Computed values

At the r2SCAN meta-GGA level, elpasolite Cs2KLuF6 shows a convex hull distance ΔE_hull of 0.0 meV atom⁻¹, a cohesion energy of 4.77 eV/atom and a mass density of 4.80 g/cm^3.

According to r2SCAN+U, CuCd2NpO6 in C2/m, #12 has a convex hull distance ΔE_hull of 24 meV atom⁻¹, a mass density of 7.85 g/cm^3 and a ΔE_f with SOC of -1.978 eV/atom.

According to r2SCAN+rVV10, RbCdSnBr5 in C2/c has a convex hull distance ΔE_hull of 77 meV atom⁻¹, a cohesion energy of 2.79 eV/atom, a mass density of 4.05 g/cm^3 and a ΔE_f with SOC of -1.150 eV/atom.

At the r2SCAN meta-GGA level, Cu3MoO5(SO4) in Pnma, #62 shows a convex hull distance ΔE_hull of 0.0 meV atom⁻¹, a cohesion energy of 4.61 eV/atom and a mass density of 4.52 g/cm^3.

According to r2SCAN meta-GGA, KGaSi3O8 feldspar in P-1, #2 has a convex hull distance ΔE_hull of 0.0 meV atom⁻¹, a cohesion energy of 5.90 eV/atom and a mass density of 2.87 g/cm^3.

According to r2SCAN+U, K2Pu2O7 in P21/m, #11 has a convex hull distance ΔE_hull of 14 meV atom⁻¹ and a mass density of 6.40 g/cm^3.

According to r2SCAN+U, Ca2Cr2O7 in C2/m has a convex hull distance ΔE_hull of 91 meV atom⁻¹ and a mass density of 3.08 g/cm^3.

At the r2SCAN+rVV10 level, CaAg6Cl8 in P-3, #147 shows a convex hull distance ΔE_hull of 51 meV atom⁻¹, a cohesion energy of 3.16 eV/atom and a mass density of 4.78 g/cm^3.